Simulation summary

Q: What does HSE06 give for Sc4CoCu3 (space group P4/mmm)?
A: The elastic constant C13 is 58.22 GPa, the elastic constant C33 is 140.9 GPa, the elastic constant C44 is 48.08 GPa, the largest spin moment on one atom is 1.665 μB, the Poisson's ratio (Hill average) is 0.278 and the longitudinal speed of sound in a polycrystal is 5.333 km/s.

Q: What does r2SCAN give for Ba4PdAg2 (space group C2/m)?
A: The volume is 40.5 Å³/atom.

Task: estimate the r2SCAN result for Pd2Ga3 (space group P-3m1).
Answer: resistivity rise at 300 K 0.35 % per K, resistivity at 77 K 3.4 μΩ cm, resistivity of 8nm wire along best of three axes at 300 K 28 μΩ cm, current weighted mean free path at 300 K 9.0 nm, Drude lifetime at 300 K 8.9 fs and electronic thermal conductivity by Wiedemann Franz at 300 K 41 W/(m K)

Task: estimate the r2SCAN+rVV10 result for C4H12N2O13Sr2 (space group P-1).
Answer: bulk modulus 20 GPa